Simulation summary

formula & theory & remark & result \\
\hline
6H-SiC (000$\bar{1}$) covered by Mg$_{2}$Cu & r2SCAN with HSE06 band edges & this method failed its lab check & n-SBH 1.71 eV; p-SBH 1.20 eV \\
GaP (001) covered by YSi & r2SCAN with HSE06 band edges & this method failed a lab check: a barrier's change between two contacts on one III–V crystal; this method failed a lab check: a barrier's change between two nitrides or other such compounds on Si or Ge & n-SBH 1.05 eV; p-SBH 1.19 eV \\
Ge (111) covered by YCu$_{5}$ & r2SCAN with HSE06 band edges & this method failed its lab check & n-SBH 0.51 eV; p-SBH 0.15 eV \\
Ag (110) [Fm$\bar{3}$m] contact on InVO$_{4}$ (112) [Cmcm] & r2SCAN+rVV10 with HSE06 band edges & this method failed a lab check: a barrier's change between two metals on one substrate & n-SBH 1.21 eV; p-SBH 3.44 eV \\
Si (001) covered by TiSi & r2SCAN with HSE06 band edges & this method failed a lab check: a barrier's change on adding atoms & n-SBH 0.469 eV; p-SBH 0.650 eV \\
amorphous Zr0.6Sn0.4O2 on 3C-SiC & r2SCAN with hybrid band edges & a learned potential made the glass; this method failed its lab check & ΔE$_{c}$ (insulator minus the semiconductor) 0.637 eV; ΔE$_{v}$ (barrier for holes from the semiconductor into the insulator) 1.774 eV \\
Hf$_{3}$Ge (100) [P4$_{2}$/n] contact on Rh$_{2}$O$_{3}$ (100) [Pbcn] & r2SCAN+rVV10 with HSE06 band edges & this method failed a lab check: a barrier's change between two metals on one substrate & n-SBH 1.10 eV; p-SBH 1.46 eV \\
MgCu$_{2}$ (100) [Fd$\bar{3}$m] contact on SnO$_{2}$ (100) [P4$_{2}$/mnm] & r2SCAN+rVV10 with HSE06 band edges & this method failed a lab check: a barrier's change between two metals on one substrate & n-SBH -0.387 eV; p-SBH 3.24 eV \\